First-principles data

Ag8GeS6 (space group Pna2_1, orthorhombic), Al dopant on a Ge site by r2SCAN with HSE06 band edges => charge-state transition level (0/−) referenced to the VBM 0.06 eV, charge-state transition level (0/−) under the CBM 1.48 eV
HfAgBaNaS4 (space group P-42c, tetragonal) by LAK => strong optical absorption onset E_onset at 10 μm⁻¹ 3.325 eV, reflectivity at 589 nm 16.97 %, refractive index at a wavelength of 589 nm 2.401, extinction coefficient k at 589 nm 0.000, refractive index at a wavelength of 193 nm 2.102, extinction coefficient k at 193 nm 1.436
Ga5InSe2S4 (space group Cm, monoclinic), atomically thin sheet, 1L by HSE12 (remark: doubtful) => orientationally averaged effective hole mass (harmonic average) 2.562 m_e
NbInBa4O8 (space group Cmmm, orthorhombic) by HSE06 => theoretical lowest direct bandgap 4.74 eV, theoretical band gap in the presence of spin-orbit coupling 4.60 eV
MgGaInSe4 (space group R3m, rhombohedral) by HSE06 => average volume per atom 26 Å^3/atom
alpha-Al11La3 by r²SCAN => elastic shear modulus 52 GPa, modulus of elasticity in tension 126 GPa
D022 Al3V, +1% equibiaxial strain in (110), other strain components zero by LDA => lowest Γ-point phonon frequency excluding acoustic modes (imaginary reported as negative) 216.0 1/cm
RhAgBa2O6 (space group I4/m, tetragonal) by r²SCAN => ρλ figure of merit along the worst transport axis 494 ×10⁻¹⁶ Ω m², transport spin polarization Pt 9 %
Sr2AgBi2 (space group C2/m) by r2SCAN+rVV10 => average volume per atom 32 Å^3/atom
Ga5N2P2Sb (space group R3m) by r2SCAN+SOC (remark: doubtful) => N(E) within ~0.2 eV of EF 0.154 states/eV per atom
GaHg2AgS4 (space group I-42m, tetragonal) by HSE06 + SOC => intrinsic Seebeck coefficient along the a axis at 900 K -508 μV/K, Seebeck coefficient Sc of the undoped material at 900 K -511 μV/K
Ti4GeSi7 (space group I212121) by r²SCAN => theoretical bandgap 0.0 eV
ScYSe3 (space group C2/m, monoclinic), Se vacancy defect, most favourable growth environment for this defect, position 4i, (x, y, z) = (0.25, 0, 0.74) by r2SCAN+rVV10 with HSE06 band edges (remark: further charges may be stable) => defect formation energy ΔHD,q (q = +2, EF = EV) -0.20 eV, defect formation energy ΔHD,q (q = +1, EF = EV) 1.19 eV, defect formation energy ΔHD,q (q = 0, EF = EV) 2.62 eV
Ca2YZn9 (space group R-3m) by r²SCAN (remark: metallic, and in good metals electrons carry most of the heat) => ratio of bulk to shear moduli (K/G) 1.75, speed of longitudinal sound waves 4.60 km s⁻¹, shear wave velocity 2.62 km s⁻¹, average speed of sound 2.91 km s⁻¹, Debye temperature TD 331 K, minimum lattice thermal conductivity 0.80 W/(m·K)
amorphous Ge5Te79Se16 by r2SCAN+rVV10 (remark: a learned potential made the glass) => harmonic vibrational heat capacity per unit mass at 100 K 0.177 J/g·K, harmonic vibrational heat capacity per unit mass at 150 K 0.194 J/g·K, harmonic vibrational heat capacity per unit mass at 200 K 0.202 J/g·K, harmonic vibrational heat capacity per unit mass at 250 K 0.206 J/g·K, harmonic vibrational heat capacity per unit mass at 300 K 0.208 J/g·K, harmonic vibrational heat capacity per unit mass at 400 K 0.210 J/g·K
SrCaSn (space group P21/m) by r²SCAN => elastic shear modulus 22.5 GPa, modulus of elasticity in tension 54.7 GPa, Poisson's ratio σ 0.22, ρ 3.87 g/cc, B 32.2 GPa, A^U 0.12
PtGe3Ni2Si3 (space group Amm2, orthorhombic), at a pressure of 8 GPa by r²SCAN => unit-cell parameter a 3.704 angstrom, b 10.41 angstrom, lattice constant c 6.519 angstrom, ρ 8.123 g/cc, average nearest-neighbor distance ⟨dNN⟩ 2.410 angstrom, minimum distance from Ni to its nearest neighbors 2.366 angstrom
Ta6Zn7 (space group R-3m) by r²SCAN => real permittivity ε′ at 633 nm -1.1, imaginary part of the dielectric function at 633 nm 24
Al4GaP4As (space group Imm2, orthorhombic) by HSE06 => unit-cell parameter a 3.896 angstrom, b 19.48 angstrom, lattice constant c 5.508 angstrom, ρ 2.991 g/cc, average nearest-neighbor distance ⟨dNN⟩ 2.376 angstrom, closest atom–atom distance 2.367 angstrom
RhSr3Sb2 (space group Pnma, orthorhombic) by r2SCAN+rVV10 => Sr 4d partial density of states at the Fermi level per eV per Sr atom 0.17, Rh 4d partial density of states at the Fermi level per eV per Rh atom 0.95, Sb 5s partial density of states at the Fermi level per eV per Sb atom 0.014, Sb 5p partial density of states at the Fermi level per eV per Sb atom 0.37
GeHfO3 (space group R3m, rhombohedral) by r2SCAN0 => average volume per atom 14 Å^3/atom
Zr2N2Te (space group Immm, orthorhombic), (001) biaxial strain, ε = +1% by PBEsol => theoretical bandgap 0.2 eV
SnCdCu2Se2S2 (space group C2, monoclinic), hole carriers by HSE06 + SOC => (S²σ/τ)_max at T = 300 K 12 ×10¹⁰ W/(m K² s), (S²σ/τ)_max at T = 600 K 39 ×10¹⁰ W/(m K² s), (S²σ/τ)_max at T = 900 K 67 ×10¹⁰ W/(m K² s)
Ir5Rh2Cr (space group I4/mmm, tetragonal) by r²SCAN => real permittivity ε′ at 633 nm -21, imaginary part of the dielectric function at 633 nm 42